Calculated properties

Crystal, Space group, Functional, Result
Be₃Pb₄S₃Se₄, R3m, GGA-PBEsol, volume of the conventional unit cell (hexagonal axes) 1052 Å³; number of atoms in the cell 42
MoN, Pnma, rSCAN, volume of the conventional unit cell 80.26 Å³; number of formula units Z 4
Mg₂CdSnSe₄, Pmm2, vdW-DF, volume of the conventional unit cell (8 atoms) 252.3 Å³
NaPF₆, R3̄, LDA, volume of the conventional unit cell (hexagonal axes) 253.9 Å³; number of atoms in the cell 24; volume per atom 10.58 Å³